Q: What does r2SCAN give for bulk Ni$_{5}$Sb$_{2}$?
A: The excess volume relative to the pure elements is -19.6 %, the heat of formation is -84.7 kJ/mol and the reaction energy for formation from competing phases is 13.3 kJ/mol.

Task: estimate the r2SCAN result for bulk Ni$_{2}$Ga$_{3}$.
Answer: excess volume relative to the pure elements -13.60 %, heat of formation -206.10 kJ/mol, reaction energy for formation from competing phases -20.00 kJ/mol, Young modulus 196.000 GPa, B$_{0}$ 144.0 GPa and shear modulus (μ) 77.0 GPa

Task: estimate the r2SCAN result for AgAl with Cu on 2 of 10 Ag sites (remark: it fails the test of stability).
Answer: excess volume relative to the pure elements -0.407 %, heat of formation -0.0120 eV/atom and reaction energy for formation from competing phases 0.055 eV/atom

Q: What does r2SCAN give for bulk PdGa?
A: The excess volume relative to the pure elements is -13.5 %, the heat of formation is -128.0 kJ/mol, the reaction energy for formation from competing phases is -20 kJ/mol, the Young modulus is 152 GPa, the B$_{0}$ is 148 GPa and the shear modulus (μ) is 57 GPa.

Task: estimate the r2SCAN result for Pd$_{3}$Ga$_{7}$ alloyed with Al at 7 of 14 Ga positions (remark: it fails the test of stability).
Answer: excess volume relative to the pure elements -0.716 %, heat of formation -0.481 eV/atom and reaction energy for formation from competing phases 0.095 eV/atom

Task: estimate the r2SCAN result for NiBi$_{2}$ alloyed with Pt at 2 of 8 Ni positions.
Answer: excess volume relative to the pure elements -13.45 %, heat of formation -0.0307 eV/atom and reaction energy for formation from competing phases 0.0383 eV/atom

Q: What does r2SCAN give for Pd2In with Zn on 6 of 16 Pd sites (remark: it fails the test of stability)?
A: The excess volume relative to the pure elements is -8.17 %, the heat of formation is -0.460 eV/atom and the reaction energy for formation from competing phases is 0.089 eV/atom.

Q: What does r2SCAN give for Ag9In4 with Zn on 14 of 36 Ag sites and Sn on 2 of 16 In sites (remark: it fails the test of stability)?
A: The excess volume relative to the pure elements is -2.39 %, the heat of formation is 0.0202 eV/atom and the reaction energy for formation from competing phases is 0.0615 eV/atom.